DFT results

Q: What does r2SCAN+D3(BJ) give for CdIn2SiO6 in P-6m2?
A: The cell volume V is 125.3 Å³ and the number of formula units Z is 1.

Q: What does DFT (PBE) give for Sn4SSe7 in C2?
A: The cell volume V is 820.2 Å³, the number of formula units Z is 2 and the volume per atom is 34.17 Å³.

Task: estimate the MS0 result for AgAl2AsSe2 in I-4m2.
Answer: cell volume V (Z = 2) 289.7 Å³

Task: estimate the r2SCAN meta-GGA result for SrMgAu2 in R-3m.
Answer: cell volume V (hexagonal axes, 12 atoms) 297.4 Å³

Task: estimate the DFT-LDA result for AlGaSbAs in Cmmm.
Answer: cell volume V 428.2 Å³, number of formula units Z 4 and volume per atom 26.76 Å³

Task: estimate the DFT (PBEsol) result for MnFePtAl3 in I4/mmm.
Answer: cell volume V 302.0 Å³, number of formula units Z 4 and volume per atom 12.58 Å³

Task: estimate the r2SCAN+rVV10 result for CsCuWS4 in P2_1/m.
Answer: cell volume V (14 atoms) 376.6 Å³

Q: What does r2SCAN-L give for HfCuGa in P-6m2?
A: The cell volume V (6 atoms) is 96.71 Å³.

Q: What does PBEsol0 give for In2GaBSb4 in I-42m?
A: The cell volume V (16 atoms) is 441.7 Å³.

Q: What does PET-OMat-S (machine-learned potential) give for Sc2TeSe in R-3m?
A: The cell volume V (hexagonal axes) is 276.7 Å³, the number of formula units Z is 3 and the volume per atom is 23.06 Å³.

Q: What does HSE06+D3(BJ) give for 1T-TaTe2 in P-3m1?
A: The cell volume V is 73.16 Å³ and the number of atoms in the cell is 3.

Q: What does DFT-LDA give for Pb2Si3C3Sn2 in R3m?
A: The cell volume V (hexagonal axes) is 530.9 Å³ and the number of atoms in the cell is 30.

Task: estimate the r2SCAN meta-GGA result for Pb3(AsO4)2 in R-3m.
Answer: cell volume V (hexagonal axes) 565.5 Å³ and number of atoms in the cell 39

Task: estimate the r2SCAN meta-GGA result for W3ReMn8 in P3m1.
Answer: cell volume V (12 atoms) 144.3 Å³

Q: What does r2SCAN meta-GGA give for CsKThF6 in P-31c?
A: The cell volume V is 454.3 Å³ and the number of atoms in the cell is 18.

Q: What does HSE06 hybrid DFT give for TiPdZn2 in Imm2?
A: The cell volume V is 117.3 Å³ and the number of formula units Z is 2.

Q: What does DFT (PBE) give for rhombohedral LaGaO3 in R-3c?
A: The cell volume V (hexagonal axes, 30 atoms) is 365.5 Å³.

Q: What does optB88-vdW give for Ba2CaSnSe3S in Pm?
A: The cell volume V is 252.7 Å³ and the number of formula units Z is 1.

Q: What does GFN1-xTB (tight binding) give for zinc-blende SiGe in F-43m?
A: The cell volume V (8 atoms) is 185.2 Å³.

Q: What does AM05 give for TiMoN2 in P3m1?
A: The cell volume V (12 atoms) is 115.8 Å³.

Task: estimate the LAK result for HfZrN2 in P4/mmm.
Answer: cell volume V 48.26 Å³ and number of formula units Z 1

Task: estimate the r2SCAN meta-GGA result for Na3Cl2Br in P-3m1.
Answer: cell volume V (Z = 1) 139.0 Å³

Q: What does MACE-MPA-0 (machine-learned potential) give for GaAlNSb in Pmc2_1 (remark: doubtful: it relaxed to a cell whose proportions differ from the given one's by over 8%)?
A: The cell volume V (Z = 2) is 149.1 Å³.

Q: What does PET-OMat-S (machine-learned potential) give for TiNiSi-type LaPtSn?
A: The cell volume V (12 atoms) is 292.9 Å³ and the volume per atom is 24.41 Å³.